Calculated properties

GAM gives CaAgGe (space group P63/mmc) (remark: doubtful: it relaxed to a cell whose proportions differ from the given one's by over 8%) a volume per atom of 23.4 Å3/atom.

r²SCAN+U gives CuCoF7 (space group Imma) a mean Cu Bader volume of 6.9 Å3, a mean Co Bader volume of 6.5 Å3 and a mean F Bader volume of 13.7 Å3.

r²SCAN+U gives rhombohedral Ce1 K1 Mn1 O6 W1 (space group R3m) a modulus of the Ce atomic spin moment with SO coupling of 0.94 μ_B and a modulus of the Mn atomic spin moment with SO coupling of 4.11 μ_B.

DFT-r2SCAN gives rhombohedral Al3 Hf2 Pd1 (space group R-3m) (lattice fixed to that of Hf2NiAl3) a density of states within about 0.2 eV of the Fermi energy of 0.736 states/eV per atom, an orientationally averaged unscreened plasma frequency of 3.818 eV, an in-plane Drude plasma frequency of 3.571 eV, a bare c-axis plasma frequency ωp,c of 4.269 eV, a (ρλ)_avg over directions of 14.94 10⁻¹⁶ Ω m² and a basal-plane resistivity scaling figure of merit (ρ0λ) of 17.60 10⁻¹⁶ Ω m².

DFT-r2SCAN predicts that hexagonal Ba3 C3 N3 Ni1 (space group P63/m) has a volume per atom of 21.2 Å3/atom.

DFT-r2SCAN gives trigonal Bi1 O6 Pt1 Tl1 (space group P312) (biaxial ε∥ = +1.6%, (10-10) plane) a volume per atom of 13.5 Å3/atom.

DFT-r2SCAN gives SrTaO2N (space group C2221) a density ρ of 8.00 g/cm³.

DFT-PBEsol predicts that cubic Al1 Cs1 H4 (space group F-43m) has a min. optical phonon freq. at Γ (imag. as negative) of 100.4 cm⁻¹, a one-third of the trace of the high-frequency dielectric tensor of 2.696, a directionally averaged long-wavelength refractive index of 1.642 and a birefringence Δn (ne − no) of 0.000.

DFT-HSE06 predicts that triclinic Cl6 Cu1 K1 Sb1 (space group P1) has a largest absolute integrated magnetization in any Cu atomic sphere of 0.66 μ_B.

DFT-r2SCAN gives rhombohedral Cr3 Mg2 S8 Sc1 (space group R-3m) a root-mean-square displacement of Mg along one axis at 298 K of 0.095 Å, a root-mean-square displacement of Sc along one axis at 298 K of 0.095 Å, a root-mean-square displacement of Cr along one axis at 298 K of 0.079 Å and a root-mean-square displacement of S along one axis at 298 K of 0.086 Å.

DFT-r2SCAN predicts that trigonal Ba3 In1 O9 Ru2 (space group P-3m1) has a plasma energy ħω_p of 1.65 eV, an rms Fermi velocity ⟨v_F²⟩^(1/2) of 2.73 ×10⁵ m/s, a resistivity–mean free path product (ρλ) of 50.0 ×10⁻¹⁶ Ω m², a minimum plasma energy ħω_p of 0.04 eV, a largest principal plasma frequency of 2.02 eV and a ρ × λ (best axis) of 33.4 ×10⁻¹⁶ Ω m².

r²SCAN+U predicts that monoclinic F6 K3 V1 (space group C2/m) has a Weiss temperature θW of 0.041 K. Experiment gives F6 K3 V1 (phase not stated) a Curie-Weiss temperature of -14 K.

DFT-HSE06 gives trigonal Al2 O9 Sb1 Sr3 (space group P-3m1) a largest absolute integrated magnetization in any O atomic sphere of 0.26 μ_B.

DFT-r2SCAN predicts that orthorhombic Cu1 Hf1 Na1 S1 Te2 (space group Cmcm) has a mean Bader effective charge QB of Na of 0.88 e, a mean Bader effective charge QB of Cu of 0.31 e, a mean Bader effective charge QB of Hf of 1.96 e, a mean Bader effective charge QB of Te of -0.97 e and a mean Bader effective charge QB of S of -1.21 e.

r²SCAN+U shifted to the HSE06 gap predicts that CaFeP2O7 (space group P-1) has a 589 nm refractive index for polarization 19° off the c-axis of 1.70, a principal refractive index at 589 nm (12° from b) of 1.71 and a refractive index for 589 nm light polarised at an angle of 15° to the a-axis of 1.73.

DFT-r2SCAN gives YRhGa (space group Pnma) a real part of the relative permittivity at 633 nm of 3.2 and an imaginary part of the dielectric function at 633 nm of 18.

DFT-r2SCAN predicts that a neutral Cr-on-Ga antisite in CrGaAl2 (space group I4/mmm) (32-atom cell, from the pure elements) has a defect formation enthalpy ΔHf of 0.43 eV.

rev-vdW-DF2 gives Ga6TeSe2S3 (space group P3m1) (+1.5% uniaxial strain along [1-100]) a strain energy of 1.303 meV/atom and a tension-positive uniaxial stress of 1.228 GPa.

DFT-r2SCAN gives cubic F1 Na3 Se1 (space group Pm-3m) a shortest Na–F bond length of 2.24 Å and a shortest Na–Se bond length of 3.17 Å.

DFT-r2SCAN gives trigonal Ag5 Cu4 (space group P-3m1) a volume per atom of 14.9 Å3/atom.

PET-MAD-S 1.6 (machine-learned potential) predicts that tetragonal Nb5 Ta2 (space group I4/mmm) (biaxial ε∥ = +2%, (001) plane) has a strain energy of 4.918 meV/atom and an average in-plane stress (tensile positive) of 2.240 GPa.

DFT-r2SCAN predicts that V5Si (space group Cmmm) (remark: metallic, and in good metals electrons carry most of the heat) has a B/G of 2.56, a longitudinal sound velocity vL of 6.81 km/s, a shear sound velocity of 3.45 km/s, a vm of 3.87 km/s, a Debye temperature TD of 489 K and a minimum phonon thermal conductivity of 1.4 W/(m K).

r²SCAN+rVV10 shifted to the HSE06 gap gives tetragonal Mg1 P1 Rb1 (space group P4/nmm) an ordinary refractive index at 589 nm of 2.68 and a nc(589 nm) of 2.62.

DFT-r2SCAN gives Cu4SnP10 (space group R3m) a P–P nearest-neighbor distance of 2.18 Å, a shortest Cu–P bond length of 2.23 Å and a shortest Sn–P bond length of 2.74 Å.

r²SCAN+rVV10 with HSE06 band edges predicts that selenium on the sulfur site in rhombohedral Pt1 S2 (space group R-3m) (under the most favorable growth conditions for the defect) has an E_f(q = +1, EF = E_VBM) of 0.19 eV and an E_f(q = 0, EF = E_VBM) of 0.07 eV.

DFT-HSE06 predicts that BaSnGe (space group Pnma) has a calculated Eg of 0.57 eV.

DFT-r2SCAN predicts that trigonal Co1 Cs1 H3 K1 (space group P3m1) has a largest atom-resolved magnetic moment of 1.72 μ_B, a magnetization of 0.08 T and an absolute spin polarisation at the Fermi level of 16 %.

DFT-r2SCAN gives orthorhombic Ge1 Ni1 Zr1 (space group Pnma) a plasma energy ħω_p of 1.19 eV, an rms Fermi velocity ⟨v_F²⟩^(1/2) of 2.37 ×10⁵ m/s, a resistivity–mean free path product (ρλ) of 92.2 ×10⁻¹⁶ Ω m², a minimum plasma energy ħω_p of 0.94 eV, a largest principal plasma frequency of 1.35 eV and a ρ × λ (best axis) of 72.6 ×10⁻¹⁶ Ω m².

r²SCAN+SOC gives LaPtGe2As (space group I4mm) a formation energy from the elements of -0.77 eV/atom.

HSEsol predicts that monoclinic P4 S3 Se2 (space group C2/c) has a strong-absorption onset (α = 10 μm⁻¹) of 2.078 eV, an optical reflectivity at a wavelength of 589 nm of 32.58 %, a 589 nm refractive index of 3.573, a 193 nm refractive index of 2.341 and an imaginary part of the refractive index at 193 nm of 1.576.

r²SCAN+rVV10 predicts that rhombohedral ordered Hg0.2Cd0.8S (space group R3m) has a valence-band hole effective mass within the ab plane of 0.71 m_0 and a hole effective mass along the c axis of 29 m_0.

r²SCAN shifted to the HSE06 gap with spin–orbit coupling gives monoclinic O5 Sr1 U1 Zn1 (space group C2/c) a 589 nm refractive index for polarization 12° off the c-axis of 1.95, a refractive index for 589 nm light polarised parallel to the b-axis of 1.99 and a refractive index for 589 nm light polarised at an angle of 36° to the a-axis of 2.02.